Computed values

At the r²SCAN level, Ti<sub>2</sub>ReIn [P4/mmm] shows a volume of the conventional unit cell of 67.44 Å³, a number of atoms in the cell of 4 and a volume per atom of 16.86 Å³. At the r²SCAN+U level, Li<sub>2</sub>Fe<sub>3</sub>RuO<sub>8</sub> [C2/m] shows a volume of the conventional unit cell of 287.6 Å³, a number of atoms in the cell of 28 and a volume per atom of 10.27 Å³. At the BLYP level, triclinic thallium antimony sulfide shows a volume of the conventional unit cell of 566.9 Å³ and a number of atoms in the cell of 16. According to PBE+U, BaSr<sub>2</sub>Cr<sub>6</sub>O<sub>12</sub> [P-6] has a volume of the conventional unit cell of 247.8 Å³, a number of formula units Z of 1 and a volume per atom of 11.80 Å³. At the GGA-PBEsol level, CaSiSeO<sub>6</sub> [P312] shows a volume of the conventional unit cell (9 atoms) of 99.47 Å³ and a volume per atom of 11.05 Å³. At the r²SCAN level, SrCa<sub>2</sub>PSb [P4mm] shows a volume of the conventional unit cell (5 atoms) of 175.5 Å³. According to HISS, V2MoMn [P4/mmm] has a volume of the conventional unit cell of 51.13 Å³, a number of formula units Z of 1 and a volume per atom of 12.78 Å³. According to PBE+D3(BJ), NbO2 [P-3m1] has a volume of the conventional unit cell (3 atoms) of 37.74 Å³ and a volume per atom of 12.58 Å³. At the r²SCAN+D4 level, PS2 [C2] shows a volume of the conventional unit cell of 559.5 Å³ and a number of atoms in the cell of 24. At the r²SCAN level, Pt<sub>5</sub>SiSb [P4/mmm] shows a volume of the conventional unit cell of 112.9 Å³ and a number of atoms in the cell of 7. At the PET-MAD-S 1.6 (machine-learned potential) level, LaY<sub>2</sub>In [P4/mmm] shows a volume of the conventional unit cell (4 atoms) of 125.2 Å³ and a volume per atom of 31.30 Å³. At the WC level, TiMo [Pm-3m] shows a volume of the conventional unit cell of 30.69 Å³ and a number of atoms in the cell of 2. According to HSE06+D3, YHBrI [P63mc] has a volume of the conventional unit cell of 198.6 Å³ and a number of formula units Z of 2. At the MACE-MPA-0 (machine-learned potential) level, Ta<sub>2</sub>IrRu<sub>5</sub>Si<sub>4</sub> [I4/mmm] shows a volume of the conventional unit cell of 331.5 Å³ and a number of formula units Z of 2. According to CHGNet 0.3.0 (machine-learned potential), nickeline (nickel arsenide) has a volume of the conventional unit cell (Z = 2) of 57.48 Å³ and a volume per atom of 14.37 Å³. At the PET-OMat-S (machine-learned potential) level, strontium hexaboride [Pm-3m] shows a volume of the conventional unit cell (7 atoms) of 73.84 Å³ and a volume per atom of 10.55 Å³. According to HSEsol, TaW2Mo [Imm2] has a volume of the conventional unit cell (8 atoms) of 126.8 Å³ and a volume per atom of 15.85 Å³. According to HSE06+D3, CuSbPoI<sub>2</sub> [P3m1] has a volume of the conventional unit cell of 161.9 Å³ and a number of formula units Z of 1. According to HSE, SrMg<sub>2</sub>InSn [I4mm] has a volume of the conventional unit cell of 280.5 Å³ and a number of atoms in the cell of 10. According to MACE-MPA-0 (machine-learned potential), Ta<sub>10</sub>AgAu [C2/m] has a volume of the conventional unit cell of 434.6 Å³, a number of formula units Z of 2 and a volume per atom of 18.11 Å³. According to SevenNet-l3i5+D3(BJ) (machine-learned potential), LaAgOTe [P3m1] has a volume of the conventional unit cell (Z = 1) of 101.5 Å³. According to rev-vdW-DF2, TlAl<sub>3</sub>P<sub>2</sub>S<sub>2</sub> [P3m1] has a volume of the conventional unit cell of 184.8 Å³ and a number of formula units Z of 1. At the vdW-DF3-opt2 level, dizirconium silicide [P6<sub>3</sub>/mmc] shows a volume of the conventional unit cell (6 atoms) of 112.7 Å³. At the r²SCAN level, Zr<sub>2</sub>CrCo<sub>3</sub> [R-3m] shows a volume of the conventional unit cell (hexagonal axes, 18 atoms) of 260.8 Å³. According to PET-OMat-S (machine-learned potential), MoRu<sub>2</sub>Al [P4/mmm] has a volume of the conventional unit cell of 56.60 Å³ and a number of formula units Z of 1. According to r²SCAN, Tl4O3 [P21/m] has a volume of the conventional unit cell (14 atoms) of 286.4 Å³. According to r²SCAN+rVV10, Ba<sub>2</sub>ThP<sub>2</sub> [R-3m] has a volume of the conventional unit cell (hexagonal axes, Z = 3) of 550.8 Å³ and a volume per atom of 36.72 Å³. At the TM level, Ac<sub>2</sub>AlInTe<sub>4</sub> [Pm] shows a volume of the conventional unit cell (8 atoms) of 253.4 Å³. According to r²SCAN+rVV10, SrBi<sub>3</sub> [C2/m] has a volume of the conventional unit cell (Z = 4) of 553.9 Å³. At the r²SCAN0+SOC level, In<sub>3</sub>Al<sub>5</sub>As<sub>3</sub>Sb<sub>5</sub> [R3m] shows a volume of the conventional unit cell (hexagonal axes, 48 atoms) of 1366 Å³. According to r²SCAN+U, WBO<sub>4</sub> [I4<sub>1</sub>/amd] has a volume of the conventional unit cell of 213.4 Å³, a number of formula units Z of 4 and a volume per atom of 8.890 Å³. According to r²SCAN, HfTiV<sub>3</sub>Mo<sub>2</sub> [C2/m] has a volume of the conventional unit cell (28 atoms) of 433.0 Å³.